Calculated properties

formula, symmetry, theory, remark, energy of mixing from SnS2 and SnO2 in the Fd-3m structure [meV/atom]
SnSO, Imma, DFT-LDA, doubtful: it includes the strain energy of another functional's geometry, 17.52